Computed values

PET-OMat-S (machine-learned potential) run on Cd₄SeTe₃ in Pm finished: unit cell volume = 277.4 Å³, number of formula units Z = 1
r²SCAN run on Ti₂MoPt in Fm-3m finished: cell volume = 245.1 Å³, number of formula units Z = 4
GGA-PBEsol run on Zr2GeC MAX phase in P63/mmc finished: cell volume V = 129.0 Å³, number of atoms in the cell = 8
PET-OMAD-S (machine-learned potential) run on VW3CN3 in P-6m2 finished: conventional cell volume (Z = 1) = 78.00 Å³, volume per atom = 9.749 Å³
r²SCAN run on TaNbSn in P3₁12 finished: conventional cell volume = 172.5 Å³, number of formula units Z = 3
optB86b-vdW run on Zr₆CrSb₂ in P-62m finished: unit cell volume = 190.8 Å³, number of atoms in the cell = 9
r²SCAN+U run on Sr₂TiWO₆ in P-1 finished: cell volume V = 124.1 Å³, number of atoms in the cell = 10
HSEsol run on Al₃W₃Mo₂ in Cmm2 finished: conventional cell volume = 243.2 Å³, number of atoms in the cell = 16
GGA-PBEsol run on CuAl₂O₄ in Fd-3m finished: unit cell volume = 528.2 Å³, number of formula units Z = 8
r²SCAN+rVV10 run on Zr₂TeS₃ in C2/m finished: volume of the unit cell = 612.0 Å³, number of formula units Z = 4
r²SCAN run on ordered Cd₀.₅Zn₀.₅Se in P3m1 finished: volume of the conventional unit cell = 102.8 Å³, number of atoms in the cell = 4
MACE-MPA-0 (machine-learned potential) run on BaPtAlSn2 in Imm2 finished: unit cell volume = 258.7 Å³, number of atoms in the cell = 10, volume per atom = 25.87 Å³
GGA-PBEsol run on MgCd₂CoO₄ in Cm finished: volume of the unit cell (16 atoms) = 219.1 Å³, volume per atom = 13.69 Å³
GGA-PBE run on B2 CoAl finished: conventional cell volume = 23.20 Å³, number of formula units Z = 1
SOGGA11 run on Mg3Sc4Cu in P4/mmm finished: volume of the unit cell (Z = 1) = 186.5 Å³
GGA-PBEsol run on fluorite-type PtAl₂ in Fm-3m finished: cell volume V (12 atoms) = 205.0 Å³